KFe(SO4)F (space group C2/c)
functional: r2SCAN+U
nearest neighbours (S–O): 1.46 Å
nearest neighbours (Fe–F): 1.96 Å
nearest neighbours (Fe–O): 2.07 Å
nearest neighbours (K–F): 2.61 Å
nearest neighbours (K–O): 2.66 Å

Al3Cu2Hf3Ni (space group P-62m, no. 189)
functional: r2SCAN
elastic constant (C11): 243 GPa
elastic constant (C12): 86.7 GPa
elastic constant (C13): 115 GPa
elastic constant (C33): 209 GPa
elastic constant (C44): 122 GPa

SrFeAuP (space group P4/nmm)
functional: r2SCAN
field gradient Vzz (P): 0.48 ×10²¹ V/m²

Cu2NiZn6 (space group P-3m1, no. 164)
functional: r2SCAN
permittivity at 633 nm (ε1): -4.2
permittivity at 633 nm (ε2): 17